| compound | space group | functional | result |
|---|---|---|---|
| monoclinic PdAuSn4 | #14 | r2SCAN meta-GGA | Bader partial charge averaged over Pd sites -0.76 e; Bader partial charge averaged over Au sites -0.90 e; Bader partial charge averaged over Sn sites 0.41 e |
| orthorhombic CsBaMnO4 | #62 | r²SCAN+U | Bader partial charge averaged over Cs sites 0.84 e; Bader partial charge averaged over Ba sites 1.65 e; Bader partial charge averaged over Mn sites 1.93 e; Bader partial charge averaged over O sites -1.11 e |
| tetragonal TiPt5Si | #123 | r2SCAN meta-GGA | Bader partial charge averaged over Ti sites 1.72 e; Bader partial charge averaged over Pt sites -0.65 e; Bader partial charge averaged over Si sites 1.51 e |
| rhombohedral Na2Sn(OH)6 | #148 | r²SCAN+rVV10 | Bader partial charge averaged over Na sites 0.88 e; Bader partial charge averaged over Sn sites 2.58 e; Bader partial charge averaged over O sites -1.30 e; Bader partial charge averaged over H sites 0.57 e |
| tetragonal Ca4Ag2N | #141 | r2SCAN meta-GGA | Bader partial charge averaged over Ca sites 1.31 e; Bader partial charge averaged over Ag sites -1.59 e; Bader partial charge averaged over N sites -2.07 e |
| AgIn5 | Cmmm | r2SCAN meta-GGA | Bader partial charge averaged over Ag sites -0.25 e; Bader partial charge averaged over In sites 0.05 e |
| Hf2TaGe6 | C222 | r2SCAN meta-GGA | Bader partial charge averaged over Hf sites 1.43 e; Bader partial charge averaged over Ta sites 0.98 e; Bader partial charge averaged over Ge sites -0.64 e |
| rhombohedral Hf8C4N | #166 | r2SCAN meta-GGA | Bader partial charge averaged over Hf sites 1.40 e; Bader partial charge averaged over C sites -2.30 e; Bader partial charge averaged over N sites -2.00 e |
| orthorhombic CaPd2In4 | #62 | r2SCAN meta-GGA | Bader partial charge averaged over Ca sites 1.37 e; Bader partial charge averaged over Pd sites -1.01 e; Bader partial charge averaged over In sites 0.16 e |
| tetragonal BaSrMn2O5 | #123 | r²SCAN+U | Bader partial charge averaged over Ba sites 1.56 e; Bader partial charge averaged over Sr sites 1.58 e; Bader partial charge averaged over Mn sites 1.73 e; Bader partial charge averaged over O sites -1.32 e |
| Eu3Mg5Si5 | Pnma | r2SCAN meta-GGA | Bader partial charge averaged over Eu sites 1.23 e; Bader partial charge averaged over Mg sites 1.50 e; Bader partial charge averaged over Si sites -2.24 e |
| Li2Lu3Ge3 | Cmcm | r2SCAN meta-GGA | Bader partial charge averaged over Li sites 0.83 e; Bader partial charge averaged over Lu sites 1.43 e; Bader partial charge averaged over Ge sites -1.98 e |
| orthorhombic ZrRuAs | #62 | r2SCAN meta-GGA | Bader partial charge averaged over Zr sites 1.58 e; Bader partial charge averaged over Ru sites -0.68 e; Bader partial charge averaged over As sites -0.90 e |
| Ba3Mg2Ga4 | C2/m | r2SCAN meta-GGA | Bader partial charge averaged over Ba sites 1.12 e; Bader partial charge averaged over Mg sites 1.07 e; Bader partial charge averaged over Ga sites -1.38 e |
| C2H3ClCuN | Pnma | r²SCAN+rVV10 | Bader partial charge averaged over Cu sites 0.73 e; Bader partial charge averaged over C sites 0.51 e; Bader partial charge averaged over N sites -1.40 e; Bader partial charge averaged over H sites 0.11 e; Bader partial charge averaged over Cl sites -0.67 e |
| tetragonal Y2Ru4Ge3P | #99 | r2SCAN meta-GGA | Bader partial charge averaged over Y sites 1.78 e; Bader partial charge averaged over Ru sites -0.59 e; Bader partial charge averaged over Ge sites -0.20 e; Bader partial charge averaged over P sites -0.59 e |
| orthorhombic Mg2NbIr3 | #65 | r2SCAN meta-GGA | Bader partial charge averaged over Mg sites 1.62 e; Bader partial charge averaged over Nb sites 1.60 e; Bader partial charge averaged over Ir sites -1.61 e |
| cubic ScTaFeCo | #216 | r2SCAN meta-GGA | Bader partial charge averaged over Sc sites 1.47 e; Bader partial charge averaged over Ta sites 0.69 e; Bader partial charge averaged over Fe sites -1.07 e; Bader partial charge averaged over Co sites -1.09 e |
| tetragonal PaI4Cl | #87 | r²SCAN+rVV10 | Bader partial charge averaged over Pa sites 2.24 e; Bader partial charge averaged over I sites -0.40 e; Bader partial charge averaged over Cl sites -0.65 e |
| monoclinic Rb2BaThO4 | #10 | r2SCAN meta-GGA | Bader partial charge averaged over Rb sites 0.81 e; Bader partial charge averaged over Ba sites 1.50 e; Bader partial charge averaged over Th sites 2.62 e; Bader partial charge averaged over O sites -1.43 e |
| cubic K4NaHg3F12 | #229 | r2SCAN meta-GGA | Bader partial charge averaged over K sites 0.92 e; Bader partial charge averaged over Na sites 0.90 e; Bader partial charge averaged over Hg sites 1.40 e; Bader partial charge averaged over F sites -0.73 e |
| orthorhombic MnNi6Zn2 | #69 | r2SCAN meta-GGA | Bader partial charge averaged over Mn sites 0.63 e; Bader partial charge averaged over Ni sites -0.16 e; Bader partial charge averaged over Zn sites 0.17 e |
| tetragonal Cs2RbPa2O7 | #139 | r2SCAN meta-GGA | Bader partial charge averaged over Cs sites 0.85 e; Bader partial charge averaged over Rb sites 0.84 e; Bader partial charge averaged over Pa sites 2.94 e; Bader partial charge averaged over O sites -1.20 e |
| monoclinic KNaAuP | #11 | r²SCAN+rVV10 | Bader partial charge averaged over K sites 0.75 e; Bader partial charge averaged over Na sites 0.82 e; Bader partial charge averaged over Au sites -0.50 e; Bader partial charge averaged over P sites -1.07 e |
| tetragonal ZrPd2Bi | #123 | r2SCAN meta-GGA | Bader partial charge averaged over Zr sites 1.73 e; Bader partial charge averaged over Pd sites -0.85 e; Bader partial charge averaged over Bi sites -0.03 e |
| Rh2Pt4Cu3 | C2/m | r2SCAN meta-GGA | Bader partial charge averaged over Rh sites 0.02 e; Bader partial charge averaged over Pt sites -0.27 e; Bader partial charge averaged over Cu sites 0.35 e |
| orthorhombic La3Ni2Al3 | #63 | r2SCAN meta-GGA | Bader partial charge averaged over La sites 1.18 e; Bader partial charge averaged over Ni sites -2.05 e; Bader partial charge averaged over Al sites 0.19 e |
| orthorhombic Rh3PdSn2 | #26 | r2SCAN meta-GGA | Bader partial charge averaged over Rh sites -0.45 e; Bader partial charge averaged over Pd sites -0.32 e; Bader partial charge averaged over Sn sites 0.83 e |
| monoclinic Ca2ScHfBi4 | #10 | r²SCAN+rVV10 | Bader partial charge averaged over Ca sites 1.39 e; Bader partial charge averaged over Sc sites 1.54 e; Bader partial charge averaged over Hf sites 1.57 e; Bader partial charge averaged over Bi sites -1.47 e |
| kukharenkoite-(Ce) (Ba2Ce(CO3)3F) | - | r²SCAN+U | Bader partial charge averaged over Ba sites 1.70 e; Bader partial charge averaged over Ce sites 2.30 e; Bader partial charge averaged over C sites 2.35 e; Bader partial charge averaged over O sites -1.32 e; Bader partial charge averaged over F sites -0.83 e |
| rhombohedral Zr4TiTe8 | #166 | r²SCAN+rVV10 | Bader partial charge averaged over Zr sites 1.69 e; Bader partial charge averaged over Ti sites 1.34 e; Bader partial charge averaged over Te sites -1.01 e |
| tetragonal Fe4Rh | #139 | r2SCAN meta-GGA | Bader partial charge averaged over Fe sites 0.18 e; Bader partial charge averaged over Rh sites -0.70 e |